Computed values

With r2SCAN with HSE06 band edges, we obtain for a Nb-site vacancy in tetragonal LaNbO4 [I41/a] a trap level E_t − E_v (0/−1) of 2.48 eV, a trap depth E_c − E_t (0/−1) of 3.30 eV, a trap level E_t − E_v (−1/−2) of 2.50 eV and a trap depth E_c − E_t (−1/−2) of 3.28 eV. Calculations on a complex of Si on the N site and Si on the N site in beta-N4Si3 with HSE (remark: Si_N–Si_N(-4) may not be converged; some electrons of Si_N–Si_N(-4) may be the host's own) yield a trap level E_t − E_v (−2/−4) of 5.47 eV and a trap depth E_c − E_t (−2/−4) of 0.30 eV. Calculations on Au vacancy in AuCl [I41/amd] with r2SCAN+rVV10 with HSE06 band edges (remark: further charges may be stable) yield a trap level E_t − E_v (0/−1) of 0.27 eV and a trap depth E_c − E_t (0/−1) of 1.88 eV. With r2SCAN with HSE06 band edges, we obtain for a H interstitial in rhombohedral N3ScW [R3c] a trap level E_t − E_v (+1/0) of 2.44 eV and a trap depth E_c − E_t (+1/0) of 0.00 eV. Calculations on a complex of a H interstitial and an O-site vacancy in alpha-quartz O2Si [P3221] with r²SCAN yield a trap level E_t − E_v (+1/−1) of 4.33 eV. Calculations on Sn substituting for Al in melt-quenched amorphous Al2HfO5 (mean value for the sites sampled) with HSE (remark: this method failed its lab check; a learned potential made the glass) yield a trap level E_t − E_v (+1/0) of 4.09 eV, a trap depth E_c − E_t (+1/0) of 1.64 eV, a trap level E_t − E_v (0/−1) of 2.91 eV, a trap depth E_c − E_t (0/−1) of 2.82 eV, a trap level E_t − E_v (+1/−1) of 3.50 eV and a trap depth E_c − E_t (+1/−1) of 2.23 eV. With r2SCAN+rVV10 with HSE06 band edges, we obtain for Y substituting for Th in monoclinic Rb2S4SrTh [P2/m] a trap level E_t − E_v (0/−1) of 0.87 eV and a trap depth E_c − E_t (0/−1) of 2.34 eV. With HSE, we obtain for As on N's site next to interstitial N in wurtzite GaN [P63mc] (remark: As_N–N_i(+3) has rearranged away from the named sites) a trap level E_t − E_v (+3/+1) of 1.34 eV and a trap depth E_c − E_t (+3/+1) of 1.85 eV. Calculations on Se on the Ga site in orthorhombic BaGa2Se4 [Cccm] with DD-RSH-CAM yield a trap level E_t − E_v (+3/+1) of 0.46 eV, a trap depth E_c − E_t (+3/+1) of 2.98 eV, a trap level E_t − E_v (+1/0) of 1.42 eV, a trap depth E_c − E_t (+1/0) of 2.03 eV, a trap level E_t − E_v (0/−1) of 1.81 eV and a trap depth E_c − E_t (0/−1) of 1.63 eV. Calculations on N on the O site in monoclinic NOTa [C2/m] (crystallographic site 4i, (x, y, z) = (0.36, 0, 0.79)) with DD-RSH-CAM yield a trap level E_t − E_v (+3/+2) of 0.74 eV and a trap depth E_c − E_t (+3/+2) of 3.12 eV. With r2SCAN+rVV10 with HSE06 band edges, we obtain for interstitial Se in SnSiSe3 [P21/c] a trap level E_t − E_v (+2/+1) of 0.40 eV, a trap depth E_c − E_t (+2/+1) of 1.81 eV, a trap level E_t − E_v (+1/0) of 0.52 eV, a trap depth E_c − E_t (+1/0) of 1.69 eV, a trap level E_t − E_v (0/−2) of 0.92 eV and a trap depth E_c − E_t (0/−2) of 1.29 eV. Calculations on interstitial N in amorphous Si2N2O (mean over sites) with r²SCAN (remark: the same calculation in HSE06 failed its lab check in oxides; a learned potential made the glass) yield a trap level E_t − E_v (+1/0) of 0.53 eV, a trap level E_t − E_v (0/−1) of 0.82 eV, a trap level E_t − E_v (−1/−2) of 2.48 eV and a trap level E_t − E_v (+1/−1) of 0.68 eV. Calculations on F on S's site in InSbS3 [Pnma] (site 4c at 0.31 0.25 0.21) with r2SCAN+rVV10 with HSE06 band edges (remark: further charges may be stable) yield a trap level E_t − E_v (+1/−1) of 1.66 eV and a trap depth E_c − E_t (+1/−1) of 0.48 eV. Calculations on a complex of Ti substituting for Hf and N substituting for O in monoclinic HfO2 with HSE yield a trap level E_t − E_v (+3/+2) of 1.72 eV, a trap depth E_c − E_t (+3/+2) of 3.97 eV, a trap level E_t − E_v (+2/−1) of 1.90 eV, a trap depth E_c − E_t (+2/−1) of 3.78 eV, a trap level E_t − E_v (−1/−2) of 4.25 eV and a trap depth E_c − E_t (−1/−2) of 1.44 eV. Calculations on an Y interstitial in orthorhombic AlO6Y3 [Cmc21] with r2SCAN with HSE06 band edges yield a trap level E_t − E_v (0/−1) of 5.62 eV. Calculations on Li substituting for Ca in grossite (Al4CaO7) with r2SCAN with HSE06 band edges yield a trap level E_t − E_v (0/−1) of 0.92 eV and a trap depth E_c − E_t (0/−1) of 4.90 eV. Calculations on Al substituting for Sn in rhombohedral Ba6Nb4O18Sn [R-3m] with HSE yield a trap level E_t − E_v (+2/+1) of 0.33 eV, a trap depth E_c − E_t (+2/+1) of 4.44 eV, a trap level E_t − E_v (+1/−1) of 1.00 eV and a trap depth E_c − E_t (+1/−1) of 3.77 eV. With r2SCAN+rVV10 with HSE06 band edges, we obtain for K on the Sn site in monoclinic K3PaS6Sn2 [C2/m] a trap level E_t − E_v (0/−1) of 0.02 eV and a trap depth E_c − E_t (0/−1) of 2.04 eV. With DD-RSH-CAM, we obtain for O vacancy in Sr2YTaO6 [P21/c] (site 4e at 0.18 0.02 0.27) (remark: further charges may be stable) a trap level E_t − E_v (+2/+1) of 4.44 eV, a trap depth E_c − E_t (+2/+1) of 2.45 eV, a trap level E_t − E_v (+1/0) of 5.37 eV and a trap depth E_c − E_t (+1/0) of 1.52 eV. With HSE, we obtain for interstitial O in SrSnO3 [Imma] (remark: The perfect crystal gains by a distortion that a defect or a carrier set off in another calculation, so it is probably unstable at 0 K, and these numbers are for the undistorted form) a trap level E_t − E_v (+1/0) of 0.92 eV, a trap depth E_c − E_t (+1/0) of 2.55 eV, a trap level E_t − E_v (0/−2) of 2.87 eV and a trap depth E_c − E_t (0/−2) of 0.60 eV. With r2SCAN with HSE06 band edges, we obtain for N substituting for S in trigonal Bi2In4S9 [P-3c1] (12g site at (0.03, 0.38, 0.92)) (remark: further charges may be stable) a trap level E_t − E_v (+3/+2) of 0.10 eV, a trap depth E_c − E_t (+3/+2) of 1.85 eV, a trap level E_t − E_v (+2/+1) of 0.61 eV, a trap depth E_c − E_t (+2/+1) of 1.34 eV, a trap level E_t − E_v (+1/−1) of 0.76 eV and a trap depth E_c − E_t (+1/−1) of 1.19 eV. Calculations on Ho substituting for Ca in orthorhombic AgCaSb [Pnma] with HSE (remark: further charges may be stable; 4f levels left out) yield a trap level E_t − E_v (+1/0) of 0.40 eV and a trap depth E_c − E_t (+1/0) of 0.02 eV. With DD-RSH-CAM, we obtain for Bi on the Ba site in rhombohedral Ba2BiO6Sb [R-3] (remark: further charges may be stable) a trap level E_t − E_v (+1/0) of 2.65 eV and a trap depth E_c − E_t (+1/0) of 0.89 eV. Calculations on Cr substituting for Zn in orthorhombic Be2S3Zn [Fdd2] with r2SCAN with HSE06 band edges yield a trap level E_t − E_v (+2/+1) of 0.28 eV, a trap depth E_c − E_t (+2/+1) of 3.82 eV, a trap level E_t − E_v (+1/0) of 1.28 eV, a trap depth E_c − E_t (+1/0) of 2.82 eV, a trap level E_t − E_v (0/−1) of 2.75 eV and a trap depth E_c − E_t (0/−1) of 1.35 eV.